crystal; space group; case; functional; mean atomic volume [A^3/atom]
Cl4CsOV; C2, no. 5; -; r2SCAN+rVV10; 26.1
AsBiHg; P3m1, no. 156; -; r2SCAN+SOC; 27.9
CaFO2Y; R3m, no. 160; -; DFT-r2SCAN; 15.2
CaMg14Si; Amm2, no. 38; -; DFT-r2SCAN; 22.7
Fe3GeNi12; P4/mmm, no. 123; -; DFT-r2SCAN; 10.9
BaSr2Ca3; P4/mmm; -; DFT-PBEsol; 46.9
AlGa4Ir; I4/mcm, no. 140; -1.2% (001) biaxial strain; PET-MAD-S 1.6 (machine-learned potential); 16.2
NiPtRu2; Pmmm, no. 47; -; DFT-r2SCAN; 13.3
CsCm2Ti2NbO10; Cm, no. 8; -; DFT-r2SCAN; 14.3
As2Se4Sr; P1, no. 1; -; r2SCAN+rVV10; 28.5
P5Ta2; Pnma, no. 62; -; DFT-r2SCAN; 15.9
GeSe4Te; P21/m, no. 11; -; r2SCAN+rVV10; 27.9